Calculated properties

- tetragonal Ba<sub>2</sub>SrMg (space group P4/mmm): r2SCAN colour CIELAB (L*) 74, colour CIELAB (a*) 8, colour CIELAB (b*) 2, colour CIELAB (C*) 8
- orthorhombic LaB<sub>2</sub>C (space group Pbam): r2SCAN colour CIELAB (L*) 69, colour CIELAB (a*) -1, colour CIELAB (b*) 5, colour CIELAB (C*) 6
- hexagonal Zr<sub>2</sub>TaCu<sub>6</sub> (space group P6/mmm): r2SCAN colour CIELAB (L*) 84, colour CIELAB (a*) -1, colour CIELAB (b*) 2, colour CIELAB (C*) 3
- hexagonal InGa<sub>3</sub> (space group P6<sub>3</sub>/mmc): r2SCAN colour CIELAB (L*) 98, colour CIELAB (a*) 0.00, colour CIELAB (b*) 0.00, colour CIELAB (C*) 0.00